{"compound": "Cs3Mo4O4(PO4)3", "space_group": "#1", "method": "r2SCAN+U", "vib. entropy (50 K) [J/(mol K)]": 94, "vib. entropy (100 K) [J/(mol K)]": 213, "vib. entropy (200 K) [J/(mol K)]": 413, "vib. entropy (298 K) [J/(mol K)]": 577, "vib. entropy (600 K) [J/(mol K)]": 946, "vib. entropy (1000 K) [J/(mol K)]": 1253}
{"compound": "lanthanum nickel silicide LaNi2Si2", "space_group": "#139", "method": "PBEsol+DMFT", "Sommerfeld coefficient γ [mJ/(mol K²)]": 8.560}
{"compound": "intermetallic YAl2Sn2", "space_group": "#63", "method": "r²SCAN", "convex hull distance ΔE_hull [meV per atom]": 95, "cohesive energy of the solid [eV atom⁻¹]": 3.85, "density of states at the Fermi level [per eV per atom]": 0.43, "γ_band [mJ/(mol K²)]": 5.05, "D_calc [g cm⁻³]": 5.70, "formation energy with SOC [eV atom⁻¹]": -0.289}
{"compound": "thallium terbium selenide TlTbSe2", "space_group": "#166", "method": "self-consistent phonons (a learned potential corrected by r2SCAN+rVV10, on DFT's structure as the potential relaxed it when warm)", "vibrational entropy at 300 K from SCPH with an r2SCAN-corrected machine-learning potential [J/(mol K)]": 184.4, "F_vib(300 K, SCPH, r2SCAN-corrected MLIP) [meV per atom]": -64.6, "V(300 K) from SCPH with an ML potential corrected to r²SCAN [Å³/atom]": 29.05, "anharmonicity measure σ at 300 K from SCPH with an r2SCAN+rVV10-corrected potential": 0.24}